Simulation summary

1. SrLaPd5Ge2 in P4/mmm: r²SCAN conventional cell volume 173.6 Å³, number of formula units Z 1
2. kotulskite (PdTe) in P63/mmc: rVV10 conventional cell volume 90.98 Å³, number of atoms in the cell 4, volume per atom 22.74 Å³